W2ReTc (Fm-3m), (211) surface; PBEsol; surface energy 3.32 J/m²
Mg₂SiSeS₃ (P1); HSE06; calculated electronic band gap 3.73 eV
(201̄) KTeOF₃ surface (P2₁), terminated by half a plane of F over K, Te, half a plane of F and O₂F₂, from the bulk band edges; HSE06; surface electron affinity χ 2.01 eV
Sr₂ZnPtO₆ (R3̄); r²SCAN; plasma frequency ω_p 1.47 eV; root-mean-square Fermi velocity 1.72 ×10⁵ m/s; ρλ 42.8 ×10⁻¹⁶ Ω m²; min. plasma freq. 1.37 eV; maximum plasma frequency 1.65 eV; resistivity × MFP along the best axis 34.3 ×10⁻¹⁶ Ω m²